{"formula": "Ag₅Au₅Sn₂", "sg": "C2/m, No. 12", "xc": "DFT-r2SCAN", "nearest-neighbour spacing d(Ag–Ag) [Å]": 2.87, "Ag–Au nearest-neighbor distance [Å]": 2.88, "Au–Sn nearest-neighbor distance [Å]": 2.89, "nearest-neighbour spacing d(Au–Au) [Å]": 2.95}
{"formula": "Ti₂Nb₅Mo", "sg": "I4/mmm, No. 139", "xc": "DFT-r2SCAN", "Nb–Mo nearest-neighbor distance [Å]": 2.79, "nearest-neighbour spacing d(Nb–Nb) [Å]": 2.79, "Ti–Nb nearest-neighbor distance [Å]": 2.87}